First-principles data

Compound, Space group, Method, Result
CeP2Se6, P42/m, r2SCAN+rVV10 shifted to the HSE06 gap, "index of refraction at 589 nm for light polarized perpendicular to the c-axis 2.42; n (E ∥ c, λ = 589 nm) 2.06"
Sr2MgP2, Cmc21, r2SCAN+rVV10 shifted to the HSE06 gap, "refractive index along the a axis at 589 nm 3.00; n (E ∥ b, λ = 589 nm) 2.93; n (E ∥ c, λ = 589 nm) 3.01"
Cs2UF6, Immm, r2SCAN+U shifted to the HSE06 gap, "refractive index along the a axis at 589 nm 1.52; n (E ∥ b, λ = 589 nm) 1.53; n (E ∥ c, λ = 589 nm) 1.54"
Rh(Se2O5)(SeO4), Cc, r2SCAN shifted to the HSE06 gap, "principal refractive index at 589 nm (axis inclined 28° to c) 1.79; RI at 589 nm (vibration direction 57° from a) 1.92; n (E ∥ b, λ = 589 nm) 2.00"
PaON, Pnma, r2SCAN shifted to the HSE06 gap, "refractive index along the a axis at 589 nm 2.86; n (E ∥ b, λ = 589 nm) 2.83; n (E ∥ c, λ = 589 nm) 2.81"
Bi2ScS4Br, C2/m, r2SCAN+rVV10 shifted to the HSE06 gap, "principal refractive index at 589 nm (axis inclined 12° to c) 3.11; RI at 589 nm (vibration direction 38° from a) 3.33; n (E ∥ b, λ = 589 nm) 3.35"
CaSmCuO3Cl, P4/nmm, r2SCAN shifted to the HSE06 gap, "index of refraction at 589 nm for light polarized perpendicular to the c-axis 2.33; n (E ∥ c, λ = 589 nm) 1.89"
CuZn3O(PO4)2, C2/m, r2SCAN shifted to the HSE06 gap, "principal refractive index at 589 nm (axis inclined 45° to c) 1.73; n (E ∥ b, λ = 589 nm) 1.80; RI at 589 nm (vibration direction 16° from a) 1.80"
LiHI3, P-1, r2SCAN+rVV10 shifted to the HSE06 gap, "RI at 589 nm (vibration direction 34° from a) 1.87; principal refractive index at 589 nm (axis inclined 45° to c) 2.15; n (λ = 589 nm, E at 44° to b) 3.04"
C9H10CoO9, P-1, r2SCAN+U+rVV10 shifted to the HSE06 gap, "n (λ = 589 nm, E at 13° to b) 1.58; RI at 589 nm (vibration direction 25° from a) 1.81; principal refractive index at 589 nm (axis inclined 16° to c) 1.91"
NaFeTiS3, P21/m, r2SCAN shifted to the HSE06 gap, "RI at 589 nm (vibration direction 23° from a) 2.47; n (E ∥ b, λ = 589 nm) 3.91; principal refractive index at 589 nm (axis inclined 43° to c) 3.99"
MnHfSb2O8, Cmmm, r2SCAN+U shifted to the HSE06 gap, "refractive index along the a axis at 589 nm 2.11; n (E ∥ b, λ = 589 nm) 2.05; n (E ∥ c, λ = 589 nm) 2.11"